Simulation summary

According to PET-OMat-S (machine-learned potential), Ca2Co2AgAuGe4 (space group C222) (remark: not the ground state) has a B_0 of 75 GPa.
According to r²SCAN+rVV10, W2Mo2Se3Te5 (space group P3m1, No. 156) (-1.5% (0001) biaxial strain) has an energy relative to the unstrained structure of 6.329 meV atom⁻¹ and an avg. in-plane stress (+ = tension) of -2.846 GPa.
According to r2SCAN meta-GGA, Na4Ga2S5 (space group P2_1/c, No. 14) has an effective hole mass parallel to b of 0.73 m_0, a m_h* at 29° from [101] of 2.6 m_0 and a m_h* at 17° from [10−1] of 6.6 m_0.
At the HSE06 + SOC level, p-type conduction in Y2ScAlO6 (space group P2_1/c, No. 14) shows a thermopower S with 1e+18 carriers/cm³ at 300 K of 576 uV/K, a thermopower S with 1e+19 carriers/cm³ at 300 K of 379 uV/K, a thermopower S with 1e+20 carriers/cm³ at 300 K of 199 uV/K and a thermopower S with 1e+21 carriers/cm³ at 300 K of 97 uV/K.
At the r²SCAN+U+rVV10 level, TlSrMnI5 (space group C2/c, No. 15) shows a n(Tl 6s) per atom summed over filled states of 2.0, a VBM-referenced center of mass of the occupied Tl 6s partial DOS of -3.82 eV, a n(Tl 6p) per atom summed over filled states of 0.8, a n(Mn 3d) per atom summed over filled states of 5.3, a VBM-referenced center of mass of the occupied Mn 3d partial DOS of -3.46 eV and a n(I 5p) per atom summed over filled states of 5.6.
According to r2SCAN meta-GGA, Ta3VW2 (space group P4/mmm, No. 123) has a V-site μ_spin magnitude (incl. SOC) of 1.54 Bohr magnetons.
At the r2SCAN meta-GGA level, Fe4PdAl5 (space group P4/mmm, No. 123) shows a first-neighbor distance r(Fe–Al) of 2.50 Å and a first-neighbor distance r(Pd–Al) of 2.65 Å.
At the r²SCAN+rVV10 level, Zr2VSe3Te3 (space group P3m1) shows a magnetic moment per atom of 0.1 μB per atom.
According to HSE06 hybrid DFT, CaLa2HfO6 (space group P2_1/c, No. 14) has a calculated VBM–CBM gap of 6.4 eV.
At the r2SCAN meta-GGA level, substitutional molybdenum on the magnesium site (site 2 of 3) in wadsleyite (magnesium orthosilicate) (1 in every 16 substituted) shows a M_tot per cell of 2 Bohr magnetons.
At the r2SCAN meta-GGA level, BiMn3O6 (space group P-1) shows a B_0 of 159 GPa.
According to HSE06 + SOC, p-type conduction in BaCaMgTe3 (space group Cmcm, No. 63) has a thermopower S with 1e+18 carriers/cm³ at 900 K of 638 uV/K, a thermopower S with 1e+19 carriers/cm³ at 900 K of 441 uV/K, a thermopower S with 1e+20 carriers/cm³ at 900 K of 254 uV/K and a thermopower S with 1e+21 carriers/cm³ at 900 K of 96 uV/K.
At the r2SCAN meta-GGA level, Zn2SnSiN4 (space group Pmn2_1, No. 31) shows a total (electronic + ionic) dielectric constant of 10.
According to r2SCAN meta-GGA, Ba2Pd4Ga3Ge (space group P-4m2, No. 115) has an average partial charge on barium by Bader partitioning of 1.27 e, an average partial charge on palladium by Bader partitioning of -0.78 e, an average partial charge on gallium by Bader partitioning of 0.22 e and an average partial charge on germanium by Bader partitioning of -0.07 e.
According to r²SCAN+rVV10, KLaIn2Br6 (space group R3, No. 146) has an energy separation between the two highest valence bands of 0.20 eV.
At the r2SCAN meta-GGA level, ZrGeAs (space group P4/nmm, No. 129) shows a magnetic moment per atom of 0.0 μB per atom.
At the r²SCAN with HSE06 band edges level, substitutional aluminum on the titanium site in potassium metatitanate (space group Cmcm, No. 63) (growth conditions most conducive to defect formation) shows an E_f(q = +1, E_F = E_VBM) of 0.74 eV and an E_f(q = -1, E_F = E_VBM) of 3.17 eV.
According to r²SCAN+U, Cr(PO4)F (space group C2/c, No. 15) has a Curie temperature of 35 K, a mean-field critical temperature of 50 K, a T_CW of 50 K, a magnon bandwidth of 25 meV, a spin wave stiffness parameter D_sw of 48 meV Å² and an exchange stiffness coefficient of 0.47 pJ/m.
According to r²SCAN+rVV10, CsKNbSeS2 (space group P-1, No. 2) has an atomic volume of 33 Å^3/atom.
According to r2SCAN meta-GGA, Mn2TiSn (space group P4/mmm, No. 123) has a magnetic moment per atom of 1.3 μB per atom.
At the r2SCAN meta-GGA level, Cs3BiSb2O6 (space group P-3m1, No. 164) shows a mean Bader basin volume V_Bader of Cs of 34.4 Å^3, a mean Bader basin volume V_Bader of Bi of 17.6 Å^3, a mean Bader basin volume V_Bader of Sb of 28.4 Å^3 and a mean Bader basin volume V_Bader of O of 16.4 Å^3.
At the HSE06 hybrid DFT level, substitutional zirconium on the tungsten site in tungstenite (tungsten disulfide) (space group P6_3/mmc, No. 194) shows a (0/−) acceptor level above the valence band of 0.28 eV, a (0/−) acceptor level below the conduction band of 1.31 eV, a (−/2−) double acceptor level above the valence band of 0.86 eV and a (−/2−) double acceptor level below the conduction band of 0.73 eV.
According to r2SCAN meta-GGA, NbNiIr2 (space group P4/mmm, No. 123) has an atomic volume of 14 Å^3/atom.
As measured, K3NaSn3Se8 (tetragonal) has a band gap of 2.2 eV. According to HSE06 hybrid DFT, K3NaSn3Se8 (space group P4/nbm, No. 125) has a calculated VBM–CBM gap of 2.4 eV.
According to HSE06 hybrid DFT, neutral gallium on the scandium site in Sc3PtGa5 (space group P-62m, No. 189) (27-atom simulation cell, with respect to the elemental phases) (remark: doubtful: it includes the strain energy of another functional's geometry) has a formation enthalpy of 2.5 eV.
According to r2SCAN meta-GGA, the (10-11) facet of CaRu2O6 (space group P-31m, No. 162) (terminated by a half layer of Ca over O, from the bulk band edges) has a surface IP of 6.3 eV.
According to DFT (PBEsol), MoTa2W3 (space group P-3m1, No. 164) has a single-crystal elastic constant C33 of 419.1 GPa, a single-crystal elastic constant C44 of 133.4 GPa, a Drude plasma energy ħω_p averaged over directions of 7.371 eV, a basal-plane Drude plasma energy ħω_p of 7.377 eV, a bare c-axis plasma frequency ω_p,c of 7.358 eV and a direction-averaged ρλ of 8.428 10⁻¹⁶ Ω m².
According to r2SCAN meta-GGA, Y4ZnGa3 (space group P4/mmm, No. 123) has a CIELAB lightness of 82, a CIELAB a* (+ red, − green) of 1, a yellowness (b*) of -1 and a chroma C* of 1.
According to r2SCAN meta-GGA, La2Ni3PdSb4 (space group P-4m2, No. 115) has an imaginary part of the dielectric constant due to interband transitions at 3 eV of 12 and an imaginary part of the dielectric constant due to interband transitions at 5 eV of 8.1.
At the r²SCAN+rVV10 level, a-La0.79Zr0.21Ox (remark: a learned potential made the glass) shows a clamped-ion relative permittivity of 4.29 and a static relative permittivity of 25.5.
According to r²SCAN+rVV10 with HSE06 band edges, a WSe2(0001) (P6_3/mmc)/SrBi2Ta2O9(110) (Cmc2_1) heterostructure has a VBM of WSe2 relative to SrBi2Ta2O9 of 2.08 eV and a CBM of WSe2 relative to SrBi2Ta2O9 of -0.237 eV.
At the r2SCAN meta-GGA level, YbRuIrSi2 (space group I-4m2, No. 119) shows a calculated VBM–CBM gap of 0.0 eV.